Computed values

| formula | space group | system | functional | result |
|---|---|---|---|---|
| hexagonal Zr3IrNi2Zn3 | P-62m | - | PBEsol | average DOS within approximately ±0.4 eV of the Fermi level 0.725 states/eV per atom |
| orthorhombic Au3InSb2 | Cmcm | +2% strain applied along the [100] axis | r²SCAN | average DOS within approximately ±0.4 eV of the Fermi level 0.355 states/eV per atom; strain energy Es 1.072 meV per atom; uniaxial normal stress (compression negative) 0.809 GPa |
| antiperovskite Ti3AlC | - | Mg_Al center, 1 out of 8 | PBEsol | average DOS within approximately ±0.4 eV of the Fermi level 0.636 states/eV per atom |
| monoclinic La6Bi3PTe2 | C2/m | - | r2SCAN+SOC | average DOS within approximately ±0.4 eV of the Fermi level 0.379 states/eV per atom |